First-principles data

With r2SCAN+rVV10, we obtain for C15H14O5 in P-1 a mean Bader charge on carbon atoms of 0.30 e, a mean Bader charge on hydrogen atoms of 0.10 e and a mean Bader charge on oxygen atoms of -1.19 e.
With r2SCAN, we obtain for Ga7 La3 Ni2 in R-3m a mean Bader charge on lanthanum atoms of 1.25 e, a mean Bader charge on nickel atoms of -0.50 e and a mean Bader charge on gallium atoms of -0.39 e.
Calculations on C14H12BrNO in P-1 with r2SCAN+rVV10 yield a mean Bader charge on carbon atoms of 0.11 e, a mean Bader charge on hydrogen atoms of 0.10 e, a mean Bader charge on oxygen atoms of -1.20 e, a mean Bader charge on nitrogen atoms of -1.30 e and a mean Bader charge on bromine atoms of -0.12 e.
With r2SCAN, we obtain for Cl1 K1 O2 in Cmcm a mean Bader charge on potassium atoms of 0.88 e, a mean Bader charge on chlorine atoms of 0.94 e and a mean Bader charge on oxygen atoms of -0.91 e.
With r2SCAN+rVV10, we obtain for C18H4CuF10N2O4 in P-1 a mean Bader charge on copper atoms of 1.20 e, a mean Bader charge on carbon atoms of 0.68 e, a mean Bader charge on oxygen atoms of -1.23 e, a mean Bader charge on nitrogen atoms of -1.29 e, a mean Bader charge on hydrogen atoms of 0.17 e and a mean Bader charge on fluorine atoms of -0.66 e.
With r2SCAN, we obtain for Ni1 Pt2 Rh1 in Cmmm a mean Bader charge on nickel atoms of 0.50 e, a mean Bader charge on rhodium atoms of 0.13 e and a mean Bader charge on platinum atoms of -0.31 e.
With r2SCAN, we obtain for Cd1 O6 Pt1 U1 in P-31c a mean Bader charge on cadmium atoms of 1.44 e, a mean Bader charge on platinum atoms of 1.60 e, a mean Bader charge on uranium atoms of 2.96 e and a mean Bader charge on oxygen atoms of -1.00 e.
Calculations on Cl29 Cs11 Tl6 in C2/m with r2SCAN+rVV10 yield a mean Bader charge on cesium atoms of 0.88 e, a mean Bader charge on thallium atoms of 1.37 e and a mean Bader charge on chlorine atoms of -0.62 e.
Calculations on C14H13N3OS in P-1 with r2SCAN+rVV10 yield a mean Bader charge on carbon atoms of 0.24 e, a mean Bader charge on hydrogen atoms of 0.14 e, a mean Bader charge on oxygen atoms of -1.22 e, a mean Bader charge on nitrogen atoms of -1.32 e and a mean Bader charge on sulfur atoms of -0.05 e.
With r2SCAN, we obtain for Li4SrCaSi2O8 in Pbcm a mean Bader charge on lithium atoms of 0.89 e, a mean Bader charge on strontium atoms of 1.62 e, a mean Bader charge on calcium atoms of 1.61 e, a mean Bader charge on silicon atoms of 3.30 e and a mean Bader charge on oxygen atoms of -1.67 e.
Calculations on Na2PdCl4 in P4/ncc with r2SCAN yield a mean Bader charge on sodium atoms of 0.89 e, a mean Bader charge on palladium atoms of 0.66 e and a mean Bader charge on chlorine atoms of -0.61 e.
With r2SCAN+rVV10, we obtain for BaSrNi3 in P3m1 a mean Bader charge on barium atoms of 0.83 e, a mean Bader charge on strontium atoms of 0.73 e and a mean Bader charge on nickel atoms of -0.51 e.
With r2SCAN, we obtain for B2 Cs2 O6 Th1 in R-3m a mean Bader charge on cesium atoms of 0.86 e, a mean Bader charge on thorium atoms of 2.84 e, a mean Bader charge on boron atoms of 2.40 e and a mean Bader charge on oxygen atoms of -1.56 e.
With r2SCAN, we obtain for Ag1 Al1 Sn2 Sr1 in I-4m2 a mean Bader charge on strontium atoms of 1.42 e, a mean Bader charge on silver atoms of -0.45 e, a mean Bader charge on aluminum atoms of 0.93 e and a mean Bader charge on tin atoms of -0.95 e.
Calculations on Ba2 Ca1 In3 Pd4 in P-4m2 with r2SCAN yield a mean Bader charge on barium atoms of 1.26 e, a mean Bader charge on calcium atoms of 1.31 e, a mean Bader charge on palladium atoms of -1.02 e and a mean Bader charge on indium atoms of 0.09 e.
With r2SCAN, we obtain for B6 Os1 Y2 in Pbam a mean Bader charge on yttrium atoms of 1.75 e, a mean Bader charge on osmium atoms of -0.16 e and a mean Bader charge on boron atoms of -0.55 e.
Calculations on As12 Ba14 Sn3 in R3 with r2SCAN+rVV10 yield a mean Bader charge on barium atoms of 1.29 e, a mean Bader charge on tin atoms of 0.33 e and a mean Bader charge on arsenic atoms of -1.59 e.
Calculations on C13H10CrO5S in P-1 with r2SCAN+rVV10 yield a mean Bader charge on chromium atoms of 1.25 e, a mean Bader charge on hydrogen atoms of 0.08 e, a mean Bader charge on carbon atoms of 0.31 e, a mean Bader charge on oxygen atoms of -1.21 e and a mean Bader charge on sulfur atoms of 0.07 e.
With r2SCAN, we obtain for Mg2 Ni2 Pd1 Sc5 in P4/mbm a mean Bader charge on scandium atoms of 1.33 e, a mean Bader charge on magnesium atoms of 0.65 e, a mean Bader charge on nickel atoms of -2.83 e and a mean Bader charge on palladium atoms of -2.29 e.
Calculations on La1 Mg3 Pt2 in Immm with r2SCAN yield a mean Bader charge on lanthanum atoms of 1.45 e, a mean Bader charge on magnesium atoms of 1.44 e and a mean Bader charge on platinum atoms of -2.88 e.
Calculations on K2CeScTe4 in P2/m with r2SCAN+rVV10 yield a mean Bader charge on potassium atoms of 0.79 e, a mean Bader charge on cerium atoms of 1.70 e, a mean Bader charge on scandium atoms of 1.74 e and a mean Bader charge on tellurium atoms of -1.25 e.
With r2SCAN, we obtain for N4 P2 Th1 in C2 a mean Bader charge on thorium atoms of 2.58 e, a mean Bader charge on phosphorus atoms of 2.82 e and a mean Bader charge on nitrogen atoms of -2.06 e.
With r2SCAN, we obtain for Au1 Na1 S2 in P21/c a mean Bader charge on sodium atoms of 0.86 e, a mean Bader charge on gold atoms of 0.40 e and a mean Bader charge on sulfur atoms of -0.63 e.
Calculations on B2 Hf1 Ni2 in I4/mmm with r2SCAN yield a mean Bader charge on hafnium atoms of 1.88 e, a mean Bader charge on nickel atoms of -0.22 e and a mean Bader charge on boron atoms of -0.72 e.
With r2SCAN+rVV10, we obtain for Cl5 In1 Pb1 Zn1 in C2/c a mean Bader charge on lead atoms of 1.35 e, a mean Bader charge on zinc atoms of 1.19 e, a mean Bader charge on indium atoms of 0.83 e and a mean Bader charge on chlorine atoms of -0.67 e.
Calculations on Al3 Nb12 W1 in Pmmm with r2SCAN yield a mean Bader charge on niobium atoms of 0.18 e, a mean Bader charge on tungsten atoms of -1.26 e and a mean Bader charge on aluminum atoms of -0.31 e.
Calculations on Ag1 Rh3 Zn4 in P4/mmm with r2SCAN yield a mean Bader charge on rhodium atoms of -0.51 e, a mean Bader charge on silver atoms of -0.19 e and a mean Bader charge on zinc atoms of 0.43 e.
Calculations on MoMnSb in F-43m with r2SCAN yield a mean Bader charge on molybdenum atoms of 0.48 e, a mean Bader charge on manganese atoms of -0.19 e and a mean Bader charge on antimony atoms of -0.29 e.
Calculations on S3 Se4 Si1 Y8 in R-3m with r2SCAN yield a mean Bader charge on yttrium atoms of 1.72 e, a mean Bader charge on silicon atoms of -2.30 e, a mean Bader charge on selenium atoms of -1.55 e and a mean Bader charge on sulfur atoms of -1.75 e.
Calculations on C14H13BrCl2N2O2PtS in P-1 with r2SCAN+rVV10 yield a mean Bader charge on bromine atoms of -0.09 e and a mean Bader charge on chlorine atoms of -0.52 e.
With r2SCAN, we obtain for Ag1 Co2 Sc2 Zn5 in P4/mbm a mean Bader charge on scandium atoms of 1.50 e, a mean Bader charge on cobalt atoms of -0.73 e, a mean Bader charge on silver atoms of -0.41 e and a mean Bader charge on zinc atoms of -0.23 e.
With r2SCAN+rVV10, we obtain for Sb16 Se3 in R-3m a mean Bader charge on antimony atoms of 0.13 e and a mean Bader charge on selenium atoms of -0.68 e.